Calculated properties

1. AgPbSF [P4/nmm]: r²SCAN+rVV10 enthalpy of formation -1.18 eV/atom
2. CuAlTe2 (copper aluminium ditelluride) [R-3m]: SevenNet-l3i5 (machine-learned potential) enthalpy of formation -0.10 eV/atom
3. Ra2BaWO6 [Fm-3m]: r²SCANh enthalpy of formation -2.81 eV/atom
4. Zr5NbSn2 [P-4m2]: r2SCAN enthalpy of formation -0.34 eV/atom
5. TaFeGe [Amm2]: r2SCAN enthalpy of formation -0.27 eV/atom
6. Ac2ZrS5 [Pbam]: r2SCAN enthalpy of formation -2.28 eV/atom
7. Na3AuN4 [P-3m1]: r2SCAN enthalpy of formation -0.11 eV/atom
8. LiCaPt2Cd [Pmmn]: r2SCAN enthalpy of formation -0.72 eV/atom
9. ZnMn2O3 [Cc]: r2SCAN enthalpy of formation -1.80 eV/atom
10. γ-Fe2WO6: r²SCAN+U enthalpy of formation -1.91 eV/atom
11. Rb2FeI4 [P-1]: r²SCAN+U+rVV10 enthalpy of formation -1.17 eV/atom
12. BaSrH4 [Pmc21]: rev-vdW-DF2 enthalpy of formation -0.60 eV/atom
13. Hg3AsSeBr [P3]: r²SCAN+rVV10 enthalpy of formation -0.23 eV/atom
14. Mg4GeS5 [I4]: r2SCAN enthalpy of formation -1.35 eV/atom
15. TiTaCu2 [P4/mmm]: LDA enthalpy of formation 0.06 eV/atom
16. ordered Rb1.5K1.5AgO [P-4m2]: AM05 enthalpy of formation -0.56 eV/atom